Calculated properties

At the HSE level, Ca on Zr's site next to Mg on Zr's site in monoclinic ZrO2 (P21/c) (remark: the host may rearrange around Ca_Zr–Mg_Zr(-2)) shows an association energy for (Ca(Zr)–Mg(Zr))′′ from Ca(Zr)′′ + Mg(Zr)× (energy released on pairing) of 0.78 eV.

According to HSE, the Sr–In complex (SrHf–InHf) in m-HfO2 has an association energy for (In(Hf)–Sr(Hf))′′′ from In(Hf)′ + Sr(Hf)′′ (energy released on pairing) of -0.31 eV.

According to r²SCAN, Zn on Sn's site next to Zn on Sn's site in rutile SnO2 (P42/mnm) (remark: the host may rearrange around Zn_Sn–Zn_Sn(0)) has an association energy for (Zn(Sn)–Zn(Sn))× from Zn(Sn)× + Zn(Sn)× (energy released on pairing) of 0.91 eV.

At the r²SCAN level, the P–As complex (PSi–AsSi) in zinc blende Si0.5Ge0.5 (an ordered alloy) (remark: As_Si–P_Si can rearrange into a lower defect; P_Si(+1) can rearrange into a lower defect) shows an association energy for (As(Si)–P(Si))•• from As(Si)• + P(Si)• (energy released on pairing) of -0.27 eV.

According to HSE, In on Ga's site next to interstitial H in wurtzite GaN (P63mc) has an association energy for Fermi energy at the valence band edge (energy released on pairing) of 0.15 eV, an association energy for Fermi energy at mid-gap (energy released on pairing) of 0.15 eV, an association energy for Fermi energy at the conduction band edge (energy released on pairing) of 0.16 eV and an association energy for neutral defects (energy released on pairing) of 0.15 eV.

At the PBE0 level, Be on Ga's site next to Fe on Ga's site in beta-Ga2O3 (C2/m) shows an association energy for (Be(Ga)–Fe(Ga))• from Be(Ga)× + Fe(Ga)• (energy released on pairing) of 0.36 eV, an association energy for (Be(Ga)–Fe(Ga))× from Be(Ga)× + Fe(Ga)× (energy released on pairing) of 0.16 eV, an association energy for (Be(Ga)–Fe(Ga))′ from Be(Ga)′ + Fe(Ga)× (energy released on pairing) of 0.06 eV and an association energy for (Be(Ga)–Fe(Ga))′′ from Be(Ga)′ + Fe(Ga)′ (energy released on pairing) of -0.30 eV.

At the r²SCAN level, S on O's site next to a vacancy of Si in α-quartz SiO2 (P3221) shows an association energy for (S(O)–v(Si))× from S(O)× + v(Si)× (energy released on pairing) of 6.76 eV.

According to HSE, the Si–C complex (SiAl–CO) in α-Al2O3 (R-3c) (remark: the host may rearrange around C_O–Si_Al(+7); C_O–Si_Al(+7) may not be converged; C_O(+6) may not be converged) has an association energy for (C(O)–Si(Al))••••••• from C(O)•••••• + Si(Al)• (energy released on pairing) of -2.02 eV.

At the PBE0 level, Sn on In's site next to a vacancy of Ga in InGaZnO4 (P2/m) (an ordered alloy) (remark: the host may rearrange around Sn_In–v_Ga(+1); the host may rearrange around v_Ga(0); v_Ga can rearrange into a lower defect) shows an association energy for (Sn(In)–v(Ga))• from Sn(In)• + v(Ga)× (energy released on pairing) of -0.02 eV.

According to HSE, the S–B complex (SSi–BSi) in Si-I has an association energy for Fermi energy at the valence band edge (energy released on pairing) of 0.70 eV, an association energy for Fermi energy at mid-gap (energy released on pairing) of 0.67 eV, an association energy for Fermi energy at the conduction band edge (energy released on pairing) of 0.16 eV and an association energy for neutral defects (energy released on pairing) of 1.30 eV.

At the r²SCAN level, the vacancy–Al complex (VZn–AlZn) in cubic ZnTe shows an association energy for (Al(Zn)–v(Zn))′ from Al(Zn)• + v(Zn)′′ (energy released on pairing) of 0.68 eV.

At the HSE level, the Te–Si complex (TeAs–SiGa) in zinc blende GaAs shows an association energy for (Si(Ga)–Te(As))•• from Si(Ga)• + Te(As)• (energy released on pairing) of -0.49 eV and an association energy for (Si(Ga)–Te(As))× from Si(Ga)• + Te(As)• + 2 e⁻ (energy released on pairing) of -0.04 eV.

At the r²SCAN level, the vacancy–Y complex (VO–YZr) in ordered Hf0.5Zr0.5O2 (Pc) (an ordered alloy) shows an association energy for (Y(Zr)–v(O))•• from Y(Zr)× + v(O)•• (energy released on pairing) of 0.46 eV, an association energy for (Y(Zr)–v(O))• from Y(Zr)′ + v(O)•• (energy released on pairing) of 0.63 eV, an association energy for (Y(Zr)–v(O))× from Y(Zr)′ + v(O)• (energy released on pairing) of 0.51 eV, an association energy for (Y(Zr)–v(O))′ from Y(Zr)′ + v(O)× (energy released on pairing) of -0.04 eV and an association energy for (Y(Zr)–v(O))′′′ from Y(Zr)′ + v(O)′′ (energy released on pairing) of -0.23 eV.

At the HSE level, the Zr–Ge complex (ZrY–GeY) in cubic Y2O3 shows an association energy for Fermi level at the host's own trapped hole's level (energy released on pairing) of -0.08 eV, an association energy for Fermi energy at mid-gap (energy released on pairing) of -0.08 eV and an association energy for neutral defects (energy released on pairing) of 2.67 eV.